| Formula | Space group | Case | Theory | Result |
|---|---|---|---|---|
| Zr2Cu2GeSiSb2 | P-4m2 | neutral Zr-on-Ge antisite (Zr_Ge), 32 atoms/cell | r2SCAN | electronic density of states near the Fermi level (within about 0.4 eV) 0.359 states/eV per atom |
| GaAlNAs (110) surface | P2221 | thickness t = 3.6 Å | r2SCAN | surface ionization potential 5.8 eV |
| Th2Mn3Al | R-3m | - | r2SCAN | highest magnetic moment on any atom 3.82 μ_B; magnetization 0.31 T; magnitude of the spin polarisation of the Fermi-level density of states 23 %; energy of the lowest non-ferromagnetic order relative to the ferromagnetic state -84 meV per magnetic atom |
| CsTmZnTe3 | Cmcm | at T = 300 K | r2SCAN+rVV10 | lattice thermal conductivity κL in the a direction 2.0 W m-1 K-1; lattice thermal conductivity κl in the b direction 0.49 W m-1 K-1; lattice thermal conductivity along [001] 1.2 W m-1 K-1 |